r²SCAN run on BiCu3O4 [No. 223] finished: net magnetic moment = 0.00 μB per atom
r²SCAN+rVV10 with HSE06 band edges run on BiSnBS4 [No. 4], missing boron atom (V(B)), in the growth that favours it most finished: formation energy with Fermi level at valence band top (charge +1) = 0.94 eV, formation energy with Fermi level at valence band top (charge 0) = 2.21 eV, formation energy with Fermi level at valence band top (charge -1) = 2.43 eV, formation energy with Fermi level at valence band top (charge -3) = 4.62 eV
r²SCAN run on Cu2Au7Al2 [No. 12] finished: states at Fermi level with spin-orbit coupling = 0.30 per eV per atom
r²SCAN+rVV10 run on Co(0001)/Ca-ended CaTiO3(010) (remark: this method failed a lab check: a work of adhesion's change between two substrates) finished: work of separation = 1.06 J/m², work of adhesion (at most twice the metal's surface energy) = 1.06 J/m², contact angle = 126 degrees
r²SCAN run on Mg6PdZn [No. 139] (remark: metallic, and in good metals electrons carry most of the heat) finished: bulk over shear modulus = 1.94, longitudinal sound speed = 5.02 km/s, transverse sound speed = 2.78 km/s, mean sound speed = 3.09 km/s, Debye temperature = 343 K, minimum lattice thermal conductivity = 0.82 W/(m K)
r²SCAN run on Ca5Si3 [I4/mcm] finished: shear modulus = 31.5 GPa, Young's modulus = 76.0 GPa, Poisson ratio = 0.21, density = 2.19 g/cm³, hydrostatic bulk modulus = 42.6 GPa, universal anisotropy index = 0.36 [experiment: density 2.22 g/cm³ (Cr5B3 type, single crystal, X-ray density)]
r²SCAN run on Ca2RuAgN [No. 123] finished: quadrupole coupling size (Ru) = 245 MHz, highest NQR line (Ru) = 73.5 MHz, field gradient Vzz (Ag) = 2.43 ×10²¹ V/m², field gradient's asymmetry (Ag) = 0.00, field gradient Vzz (N) = -5.41 ×10²¹ V/m², field gradient's asymmetry (N) = 0.00
r²SCAN+U run on CsCaUCl6 [No. 163] finished: volume = 38.1 Å³ per atom
r²SCAN+rVV10 run on Y2Sb [No. 139] finished: net magnetic moment = 0.34 μB per atom
r²SCAN run on TiNiAg [No. 107] finished: formation energy = -0.16 eV per atom
r²SCAN+rVV10 run on Ag2MgSiSe4 [No. 121] finished: calculated band gap = 1.24 eV
r²SCAN+U run on Ba2Y2CuPtO8 [Pnma] finished: shear modulus = 67 GPa, Young's modulus = 171 GPa